{"compound": "Ba₃Sc₂NbO₉", "space_group": "P3̄m1, no. 164", "method": "r2SCAN meta-GGA", "magnetisation [T]": 0.055, "spin polarisation at Fermi level [%]": -98}
{"compound": "KLaSiS4", "space_group": "P21/m", "method": "HSE06 hybrid DFT", "calculated least direct gap [eV]": 3.61, "calculated band gap with spin-orbit coupling [eV]": 3.54}